{"compound": "Sb4Te2S", "space_group": "R-3m", "method": "r2SCAN+D4", "unit cell volume (hexagonal axes) [Å³]": 646.2, "number of formula units Z": 3, "volume per atom [Å³]": 30.77}
{"compound": "CdSnSCl2", "space_group": "Cmcm, No. 63", "method": "r2SCAN+rVV10", "volume of the unit cell [Å³]": 492.8, "number of atoms in the cell": 20, "volume per atom [Å³]": 24.64}
{"compound": "intermetallic ZnSn", "space_group": "C2/m, No. 12", "method": "HSE06", "volume of the conventional unit cell (Z = 2) [Å³]": 87.67, "volume per atom [Å³]": 21.92}
{"compound": "ordered MoSe0.75Te1.25", "space_group": "Pm, No. 6", "method": "PBE+D3(BJ)", "volume of the conventional unit cell (12 atoms) [Å³]": 274.0, "volume per atom [Å³]": 22.84}
{"compound": "intermetallic Li2OsZn3", "space_group": "P-3m1, No. 164", "method": "r²SCAN", "unit cell volume [Å³]": 81.42, "number of atoms in the cell": 6}
{"compound": "Rh2Sn", "space_group": "Pnma", "method": "SevenNet-l3i5 (machine-learned potential)", "volume of the unit cell [Å³]": 195.4, "number of formula units Z": 4, "volume per atom [Å³]": 16.28}
{"compound": "gallium aluminum indium oxide (Ga2AlInO6)", "space_group": "Cm, No. 8", "method": "PBE", "volume of the conventional unit cell [Å³]": 232.0, "number of formula units Z": 2}
{"compound": "rubidium gold sulfide (RbAuS3)", "space_group": "C2/c, No. 15", "method": "r2SCAN+rVV10", "volume of the conventional unit cell (Z = 4) [Å³]": 524.6, "volume per atom [Å³]": 26.23}
{"compound": "BaAgPO4", "space_group": "P-42c, No. 112", "method": "PBEsol", "conventional cell volume (14 atoms) [Å³]": 269.4}
{"compound": "zirconium mercury sulfide (Zr2HgS)", "space_group": "R-3m, No. 166", "method": "r²SCAN", "volume of the unit cell (hexagonal axes) [Å³]": 486.2, "number of formula units Z": 6}
{"compound": "Ag16CuCd8Si7O32", "space_group": "P1", "method": "r²SCAN", "unit cell volume [Å³]": 864.0, "number of atoms in the cell": 64}
{"compound": "zirconium cobalt silicide (Zr2CoSi2)", "space_group": "Immm, No. 71", "method": "r²SCAN", "cell volume [Å³]": 158.0, "number of atoms in the cell": 10, "volume per atom [Å³]": 15.80}